First-principles data

Task: estimate the PBE0+SOC result for triclinic CaAuF5 (space group P-1).
Answer: conventional cell volume 130.5 Å³, number of atoms in the cell 7 and volume per atom 18.64 Å³

Q: What does DFT-r2SCAN give for tetragonal LiAgO (space group I4/mmm)?
A: The conventional cell volume is 316.3 Å³ and the number of atoms in the cell is 24.

Task: estimate the DFT-r2SCAN result for BaRu2Sb2 (space group I4/mmm).
Answer: conventional cell volume (10 atoms) 246.3 Å³ and volume per atom 24.63 Å³

Q: What does r²SCAN+rVV10 give for rhombohedral K2Li2SrP2 (space group R-3m)?
A: The conventional cell volume (hexagonal axes) is 518.5 Å³ and the number of atoms in the cell is 21.

Task: estimate the r²SCAN+D4 result for LuAgSSe (space group R-3m).
Answer: conventional cell volume (hexagonal axes, 24 atoms) 533.2 Å³ and volume per atom 22.22 Å³

Q: What does DFT-HSE06 give for tetragonal CsHTe (space group P4/nmm)?
A: The conventional cell volume (6 atoms) is 217.1 Å³ and the volume per atom is 36.18 Å³.

Q: What does DFT-HSE06 give for orthorhombic Cu2GeSSe2 (space group Cmc21)?
A: The conventional cell volume is 497.6 Å³ and the number of atoms in the cell is 24.

Task: estimate the r²SCAN+U result for monoclinic KV(HPO4)(PO4) (space group Pc).
Answer: conventional cell volume (Z = 2) 335.4 Å³

Q: What does DFT-r2SCAN give for orthorhombic Pd2AgAu3 (space group Amm2)?
A: The conventional cell volume is 397.9 Å³ and the number of formula units Z is 4.

Task: estimate the MACE-MPA-0 (machine-learned potential) result for cubic ZrNbMoRu (space group F-43m).
Answer: conventional cell volume 274.5 Å³, number of formula units Z 4 and volume per atom 17.16 Å³

Task: estimate the DFT-r2SCAN result for hexagonal NbC (space group P-6m2).
Answer: conventional cell volume 23.20 Å³ and number of atoms in the cell 2

Q: What does DFT-r2SCAN give for BaCu2Si (space group P63/mmc)?
A: The conventional cell volume is 169.9 Å³, the number of formula units Z is 2 and the volume per atom is 21.23 Å³.

Q: What does DFT (LDA) give for monoclinic GaSi11 (space group Cm)?
A: The conventional cell volume is 359.4 Å³ and the number of atoms in the cell is 24.

Task: estimate the DFT-PBEsol result for AlYPd2 (space group P4/mmm).
Answer: conventional cell volume (Z = 1) 68.47 Å³

Q: What does DFT-PBEsol give for Ta2GaC MAX phase (space group P63/mmc)?
A: The conventional cell volume is 111.8 Å³ and the number of formula units Z is 2.

Task: estimate the r²SCAN+rVV10 result for V2P3 (space group Cmcm).
Answer: conventional cell volume 276.2 Å³ and number of atoms in the cell 20